TaNb4Fe4Ge4 (space group I4/m), double counting: fixed, bands: pbesol, kelvin: 600; PBEsol+DMFT at 600 K with a fixed double counting, paramagnetic; paramagnetic DMFT band gap 0.0 eV; DMFT quasiparticle mass enhancement m*/mb 2.45; DMFT-calculated electronic heat capacity coefficient per f.u. 77.7 mJ/(mol K²); largest persistent on-site moment along one axis in the paramagnetic DMFT solution 1.25 μ_B; largest equal-time local moment along one axis in DMFT 2.13 μ_B
ordered HgS0.25Se0.75 (space group R-3m); rev-vdW-DF2 (remark: doubtful: it includes the strain energy of another functional's geometry); formation enthalpy -0.1 eV/atom
Rb3Ce2HoS6 (space group C2/m); r2SCAN+rVV10; shortest Ho–S distance 2.76 Å; shortest Ce–S distance 2.87 Å; shortest Rb–S distance 3.30 Å
MgTaF6 (space group C2/m); r2SCAN meta-GGA; E above hull 74 meV/atom; atomisation energy per atom 5.34 eV/atom; mass per unit volume 4.57 g/cm³; formation energy E_f calculated with spin–orbit coupling (SOC) -3.475 eV/atom
Sr2MgBr6 (space group C2/m); r2SCAN+D3(BJ); hole effective mass (harmonic mean over directions) 1.585 m_e; G_Hill 13.16 GPa; isotropic Young's modulus in the Voigt–Reuss–Hill (VRH) scheme 33.72 GPa; Poisson's ratio (Voigt–Reuss–Hill average) 0.281
Cs2Pu(PO4)2 (space group P-3m1); r2SCAN shifted to the HSE06 gap; direct optical absorption onset E_onset at 1 μm⁻¹ 3.95 eV; calculated absorption edge offset above Eg 0.74 eV; direct optical absorption onset E_onset at 10 μm⁻¹ 4.00 eV; α_direct at λ = 589 nm 0.00 per μm; theoretical maximum power conversion efficiency of a 0.5 μm thick solar cell from direct absorption 0.3 %
Li4MgReO6 (space group C2); r2SCAN meta-GGA; average volume per atom 9 A^3/atom
P4/mmm TiAl(101) on P63/mmc Cr2AlC(0001); r2SCAN+rVV10; work of interfacial separation 5.38 J/m^2; d_min (film–substrate) 2.65 Å; work function difference (film minus the substrate) -0.30 eV